Aluminum substituting for zirconium in ordered Hf0.75Zr0.25O2 (space group I-42m, No. 121) (optimal growth conditions for forming the defect) was studied in r2SCAN with HSE06 band edges, where its E_f(q = +1, EF = E_VBM) equals 0.65 eV, its E_f(q = 0, EF = E_VBM) equals 2.42 eV and its E_f(q = -1, EF = E_VBM) equals 3.39 eV. Within r2SCAN meta-GGA, Cu6 Mn1 S10 Y4 (space group P-1, No. 2) is found to have a CBM effective mass of 1.10 m₀. C1 F4 (space group C2/c, No. 15) was studied in r2SCAN+rVV10, where its energy above hull (E_hull) equals 0.0 meV/atom, its E_coh per atom equals 4.29 eV atom⁻¹ and its ρ equals 2.46 g/cm^3. Ca1 Mn1 O4 Sn1 (space group Imma, No. 74) was studied in r2SCAN+U, where its rigidity modulus equals 53 GPa and its E-modulus equals 139 GPa.